Computed values

NaMgCd3P3 (sodium magnesium cadmium phosphide) (space group P2_1/m) by HSE06 => calculated Eg^dir 1.01 eV
Zr2SnO5 (zirconium tin oxide) (space group P2_1/c) by HSE06 => calculated Eg^dir 3.33 eV
NaFe2F6 (sodium iron fluoride) (space group P2) by r2SCAN+U => calculated Eg^dir 2.78 eV
TaMoO4 (tantalum molybdenum oxide) (space group P-1) by r2SCANh => calculated Eg^dir 2.40 eV, mass density 8.20 g cm⁻³
Ca3PdBr4 (calcium palladium bromide) (space group P-3m1) by HSE06 => calculated Eg^dir 1.14 eV
BaAl2Ge2O8 (space group R-3) by HSE06 => calculated Eg^dir 5.65 eV
Cs2MnF4 (cesium manganese fluoride) (space group I4/mmm) by r2SCANh => calculated Eg^dir 4.75 eV, mass density 4.81 g cm⁻³
Al3PS3 (space group Pm) by HSE06 => calculated Eg^dir 2.85 eV
L-Mg2NF by HSE06 => calculated Eg^dir 3.67 eV
CaHgO2 (space group R-3m) by r2SCAN+rVV10 => calculated Eg^dir 3.25 eV
Na3CoC3O3 (space group P-62m) by HSE06 => calculated Eg^dir 1.46 eV
CuNiO2 (space group C2/m) by HSE06 => calculated Eg^dir 3.48 eV
SnSe (tin selenide) (space group Cmc2_1) by HSE06 => calculated Eg^dir 0.75 eV; vs experiment: SnSe (orthorhombic, Pnma): smallest direct gap = 1.2 eV (300 K)
NbOI2 (space group P-1) by HSE06 => calculated Eg^dir 1.76 eV
NaReO4 (space group I41/amd) by HSE06 => calculated Eg^dir 5.56 eV
Pb4GeS5 (space group P1) by HSE06 => calculated Eg^dir 1.22 eV, mass density 6.72 g cm⁻³, energy relative to competing phases 48 meV/atom
Li3BaCd2P3 (lithium barium cadmium phosphide) (space group R3m) by HSE06 => calculated Eg^dir 1.45 eV
KRa2Nb3O10 (space group Pm) by HSE06 => calculated Eg^dir 3.14 eV, calculated band gap including spin-orbit coupling 2.17 eV, mass density 6.36 g cm⁻³, energy relative to competing phases 33 meV/atom
TaO2Br (space group Cmcm) by HSE06 => calculated Eg^dir 2.90 eV
RbBrCl2 (space group Cccm) by HSE06 => calculated Eg^dir 2.81 eV
LiLuTeSe (space group R3m) by HSE06 => calculated Eg^dir 3.11 eV
Na2LaIO6 (space group R-3) by r2SCAN+rVV10 => calculated Eg^dir 3.71 eV
PdSnS2 (palladium tin sulfide) (space group C2/c) by HSE06 => calculated Eg^dir 0.35 eV
K2Sn3S6 (potassium tin sulfide) (space group C2/m) by HSE06 => calculated Eg^dir 1.53 eV
CuScCl4 (copper scandium chloride) (space group Pc) by HSE06 => calculated Eg^dir 3.55 eV
LuO(OH) (space group Pnma) by HSE06 => calculated Eg^dir 5.52 eV, mass density 8.25 g cm⁻³
Li2MgS2 (lithium magnesium sulfide) (space group P3m1) by r2SCANh => calculated Eg^dir 4.45 eV, mass density 1.92 g cm⁻³
TlAuZrTe3 (thallium gold zirconium telluride) (space group Cmc2_1) by HSE06 => calculated Eg^dir 0.72 eV
LiLaTi2O6 (lithium lanthanum titanium oxide) (space group Pmma) by r2SCAN => calculated Eg^dir 2.64 eV
GaRuO4 (gallium ruthenium oxide) (space group I4_1md) by r2SCAN => calculated Eg^dir 0.15 eV
Ag2ZnSiO4 (space group Pc) by HSE06 => calculated Eg^dir 2.34 eV
SnICl (space group Pnma) by HSE06 => calculated Eg^dir 3.15 eV